| crystal | method | magnetic moment [μB per formula unit] |
|---|---|---|
| L12 CrPd$_{3}$ | DFT (LDA) | 0.00 |